1. tetragonal Li₃La₂BiTe₂O₁₂ (I4₁22), temperature: 300: DFT-r2SCAN c-axis lattice thermal conductivity at 300 K from the Boltzmann transport equation with r2SCAN 1.24 W/m-K
2. monoclinic Ag₂ZnPtO₄ (P2/c), temperature: 300, grain: 50: DFT-r2SCAN c-axis lattice thermal conductivity at 300 K from the Boltzmann transport equation with r2SCAN 10.07 W/m-K, κ_L/κ_L,bulk for a grain size of 50 nm (r2SCAN, 300 K) 43 %
3. ScOBr (Pmmn), temperature: 300: r²SCAN+rVV10 c-axis lattice thermal conductivity at 300 K from the Boltzmann transport equation with r2SCAN 0.59 W/m-K
4. orthorhombic Sn₂GeTe₃ (Cmc2₁), temperature: 300: r²SCAN+rVV10 c-axis lattice thermal conductivity at 300 K from the Boltzmann transport equation with r2SCAN 1.12 W/m-K
5. rhombohedral Sr₂PrY₂As₄Br (R-3m), temperature: 300: r²SCAN+rVV10 c-axis lattice thermal conductivity at 300 K from the Boltzmann transport equation with r2SCAN 2.51 W/m-K
6. AgCuMgGeTe4 (I-4), temperature: 300: DFT-r2SCAN c-axis lattice thermal conductivity at 300 K from the Boltzmann transport equation with r2SCAN 2.29 W/m-K
7. orthorhombic K₂Pd₃Te₄ (Fddd), temperature: 300: DFT-r2SCAN c-axis lattice thermal conductivity at 300 K from the Boltzmann transport equation with r2SCAN 0.22 W/m-K
8. tetragonal TlBa₂Cd₂V₃O₁₂ (I4₁/acd), temperature: 300: DFT-r2SCAN c-axis lattice thermal conductivity at 300 K from the Boltzmann transport equation with r2SCAN 1.29 W/m-K
9. monoclinic Sc₂HfS₅ (C2/m), temperature: 300: r²SCAN+rVV10 c-axis lattice thermal conductivity at 300 K from the Boltzmann transport equation with r2SCAN 5.65 W/m-K
10. orthorhombic InSbTe (Pnma), temperature: 300: DFT-r2SCAN c-axis lattice thermal conductivity at 300 K from the Boltzmann transport equation with r2SCAN 1.35 W/m-K
11. ScSe2 (C2/m), temperature: 300: DFT-r2SCAN c-axis lattice thermal conductivity at 300 K from the Boltzmann transport equation with r2SCAN 6.74 W/m-K